{"formula": "NiNb5", "sg": "No. 65", "case": "[001] axis strained uniaxially by -2%", "xc": "DFT (PBEsol)", "density of states within about 0.2 eV of the Fermi energy [states/eV per atom]": 0.990, "strain-induced change in total energy [meV atom⁻¹]": 4.106, "σ (uniaxial, tension positive) [GPa]": -3.676}
{"formula": "Sn2ZnMgSb4", "sg": "No. 82", "xc": "DFT (PBEsol)", "formation energy from the elements [eV atom⁻¹]": -0.05}
{"formula": "InAu4Ca2Si3", "sg": "No. 115", "xc": "DFT (r2SCAN)", "average volume per atom [Å³ per atom]": 20.0}
{"formula": "ZrGe", "sg": "Cmcm", "xc": "DFT (PBEsol)", "remark": "doubtful", "⟨v_F⟩ [10⁵ m/s]": 4.293}
{"formula": "TiGe2O6", "sg": "P-31m", "xc": "WC", "lowest zone-center optical phonon frequency (negative if imaginary) [cm⁻¹]": 144.1}
{"formula": "TaFe2Te3", "sg": "No. 11", "xc": "r2SCAN+rVV10", "log-log slope of magnetic moment versus volume": 0.38, "bulk modulus [GPa]": 28.1}
{"formula": "Li2KPSe4", "sg": "No. 121", "xc": "r2SCAN+rVV10", "unsigned quadrupole coupling constant (QCC) of Li [MHz]": 0.125, "highest Li NQR frequency [MHz]": 0.063, "V_zz(P) [×10²¹ V/m²]": 0.11, "P-site field-gradient asymmetry parameter": 0.00, "V_zz(Se) [×10²¹ V/m²]": 48.4, "Se-site field-gradient asymmetry parameter": 0.11}
{"formula": "tetragonal ZrSiSe(001) on hexagonal WC(10-11), lattice match 2", "xc": "r2SCAN+rVV10", "W_sep [J/m²]": 1.89, "minimum interfacial distance [Å]": 2.54, "contact potential difference (CPD) [eV]": 0.754}
{"formula": "Mg3Al", "sg": "Imm2", "xc": "DFT (r2SCAN)", "number of electrons in occupied 3p states per Al atom": 3.2, "occupied Al 3p band center relative to the Fermi level [eV]": -2.94}
{"formula": "ZnCaSrSbAs", "sg": "No. 36", "xc": "r2SCAN+rVV10 and r2SCAN", "effective LO phonon energy ħω_LO [meV]": 23}
{"formula": "CS2", "sg": "No. 136", "xc": "HSE06+D3", "electron effective mass [m_e]": 1.54}
{"formula": "RuSnCrO6", "sg": "No. 102", "case": "300 K", "xc": "r2SCAN+U", "intragrain lattice thermal conductivity along a for a grain size of 100 nm [W m-1 K-1]": 11, "single-grain lattice thermal conductivity κ_l (b axis, 100 nm grain) [W m-1 K-1]": 11, "intragrain lattice thermal conductivity along c for a grain size of 100 nm [W m-1 K-1]": 12}